Calculated properties

Within r²SCAN, tetragonal ordered Li2Se0.5S0.5 (P4/mmm, No. 123) is found to have a modulus of rigidity (G) of 31.6 GPa, a modulus of elasticity in tension of 74.4 GPa, a ν of 0.18, a mass per unit volume of 2.32 g/cm3, a bulk modulus of elasticity of 38.6 GPa and an elastic anisotropy index Aᵁ of 0.00.
Within r²SCAN+rVV10 shifted to the HSE06 gap, monoclinic Ge2BrF4 (C2, No. 5) is found to have a refractive index at 589 nm for light polarized along b of 1.80, a refractive index at 589 nm for light polarized at 20° to a of 1.81 and a n (λ = 589 nm, E at 31° to c) of 1.86.
Within r²SCAN with HSE06 band edges, C vacancy in 21R-SiC (R3m) (site 3a at 0 0 0.13) is found to have a PL FWHM (300 K, hole capture, initial charge +1) of 0.50 eV.
Within BEEF-vdW, a (11-20)-oriented surface of O3-type NaTiS2 (6.9 Å film) is found to have an electron work function of 4.0 eV.
Within r²SCAN+rVV10 with HSE06 band edges, barium substituting for cesium (Ba_Cs) in rhombohedral CsPrS2 (R-3m, No. 166) (remark: further charges may be stable; 4f levels left out) is found to have a (1+/0) charge transition level above the VBM of 2.96 eV and a (1+/0) charge transition level below the CBM of 0.04 eV.
rhombohedral CaCd3(CO3)4 (R32, No. 155) was studied in HSE06, where its computed band gap equals 5.1 eV.
Bismuth substituting for tellurium (Bi_Te) (site 2 of 5) in monoclinic Ga3AlSeTe5 (Cm, No. 8) (1 in 15) was studied in SCAN+rVV10 (remark: doubtful: it includes the strain energy of another functional's geometry), where its substitution energy E_sub equals 1.2 eV.
Within r²SCAN, monoclinic Na2Y2HfS6 (C2/m, No. 12) is found to have an n-type DOS effective mass of 1.3 m_e, a CB effective density of states at room temperature of 3.9e+19 per cm³, an energy separation between the two lowest conduction bands of 0.33 eV, a mh of 0.84 m_e, a density of states effective mass of holes of 1.7 m_e and a Nv at room temperature of 5.5e+19 per cm³.
Within r²SCAN+U, orthorhombic Ni3OF5 (Amm2, No. 38) is found to have a stiffness matrix element C11 of 226 GPa, a stiffness matrix element C12 of 93.6 GPa, a stiffness matrix element C13 of 85.6 GPa, a stiffness matrix element C22 of 233 GPa, a stiffness matrix element C23 of 29.7 GPa and a stiffness matrix element C33 of 237 GPa.
MgHg2Zn3Se6 (P3m1) was studied in PET-OMAD-S+D3(BJ) (machine-learned potential), where its elastic stiffness c44 equals 13.87 GPa, its ν (Hill average) equals 0.368, its polycrystalline longitudinal sound velocity equals 3.589 km/s, its polycrystalline transverse sound velocity equals 1.638 km/s and its ΘD (elastic) equals 190.0 K.
hexagonal V2Ru3Ir3 (P-6m2, No. 187) was studied in r²SCAN, where its average Bader volume per V atom equals 8.7 Å^3, its average Bader volume per Ru atom equals 14.3 Å^3 and its average Bader volume per Ir atom equals 16.1 Å^3.
rhombohedral Ag5NiSn2 (R3m, No. 160) was studied in AM05 (remark: doubtful: it includes the strain energy of another functional's geometry), where its E_form equals 0.0 eV/atom.
lepidocrocite (FeO2H) (Cmcm, No. 63) was studied in r²SCAN+U, where its Fe 3d electron count per atom (filled states) equals 5.6, its Fe 3d-band center vs. VBM (occupied states) equals -5.66 eV, its O 2p electron count per atom (filled states) equals 5.1, its O 2p-band center vs. VBM (occupied states) equals -3.15 eV, its H 1s electron count per atom (filled states) equals 0.4 and its H 1s-band center vs. VBM (occupied states) equals -6.88 eV.
tetragonal In2GeTe (I-42d, No. 122) was studied in r²SCAN+rVV10, where its Ge NQCC (absolute value) equals 1.88 MHz, its max. NQR freq. (Ge) equals 0.314 MHz, its electric field gradient Vzz at Te equals -2.03 ×10²¹ V/m² and its tellurium electric field gradient (EFG) asymmetry parameter equals 0.00.
Within r²SCAN+U, a (10-14)-oriented surface of rhombohedral MnZr(BO3)2 (R-3, No. 148) (O-terminated, with O and MnZrB2O2 beneath, from the bulk band edges) is found to have a surface electron affinity of 2.9 eV.
rhombohedral ZnCrF6 (R-3, No. 148) (+2.4% uniaxial strain along [0001]) was studied in HISS (remark: without LO-TO splitting), where its highest optical phonon frequency at Γ equals 689 cm^-1.